First-principles data

r2SCAN meta-GGA predicts that Y6PdCu5 [Cmmm] has a single-crystal elastic constant C11 of 125 GPa, a single-crystal elastic constant C12 of 55.5 GPa, a single-crystal elastic constant C13 of 53.4 GPa, a single-crystal elastic constant C22 of 126 GPa, a single-crystal elastic constant C23 of 53.5 GPa and a single-crystal elastic constant C33 of 127 GPa.

r2SCAN+rVV10 with HSE06 band edges predicts that the V_Ag defect in CsAgO [I4/mmm] has a ZPL energy for electron capture by the 0 charge state of 1.58 eV, a lattice relaxation energy for electron capture by the 0 charge state of 0.39 eV, an average phonon energy for electron capture in charge state 0 of 35 meV, a lower bound to the Huang-Rhys S factor for electron capture at a centre in charge state 0 of 11.2, a classical barrier for nonradiative electron capture in the 0 charge state of 0.90 eV and an emission peak energy for radiative electron capture in charge state 0 of 1.19 eV.